PBEsol run on F6Na2Te (P312, no. 149) (remark: doubtful) finished: unit cell volume = 138.2 Å³, number of atoms in the cell = 9
PBE run on Ba3PbS4 (Pm-3m, no. 221) finished: unit cell volume = 253.5 Å³, number of atoms in the cell = 8, volume per atom = 31.69 Å³
PET-OMat-S (machine-learned potential) run on Ir2LaMg4 (P42/mnm, no. 136) finished: unit cell volume = 289.7 Å³, number of atoms in the cell = 14
r2SCAN+U run on Cs2NaCrF6 (R-3m) finished: unit cell volume (hexagonal axes, Z = 6) = 1017 Å³, volume per atom = 16.95 Å³